DFT results

formula	space group	case	functional	remark	result
TiCoNiAl	Pmmm	-	HLE17	-	density of states within about 0.2 eV of the Fermi level 0.788 states/eV per atom; mean Fermi velocity 3.303 10⁵ m/s
Sc3GaO	Pm-3m	-	LAK	-	density of states within about 0.2 eV of the Fermi level 0.638 states/eV per atom
CuAlTe2	R3m	-	r²SCAN	-	density of states within about 0.2 eV of the Fermi level 0.053 states/eV per atom
Ti5Mo4Al	P4/mmm	-	r2SCAN+rVV10	-	density of states within about 0.2 eV of the Fermi level 1.272 states/eV per atom
NiAg5	Cmmm	keeping the PdAg5 lattice	PBEsol	-	density of states within about 0.2 eV of the Fermi level 0.391 states/eV per atom
ScTiSi	-	(001) slab, film thickness ~7 Å, plane indexed on the ordered lattice, Zr replacing the outermost Sc atoms	HSE06	doubtful	density of states within about 0.2 eV of the Fermi level 0.409 states/eV per atom
ZrSc2Pt3Zn3	Amm2	-	r²SCAN	-	density of states within about 0.2 eV of the Fermi level 0.716 states/eV per atom
Rh2Pd	P-3m1	-	PBEsol+SOC	-	density of states within about 0.2 eV of the Fermi level 1.623 states/eV per atom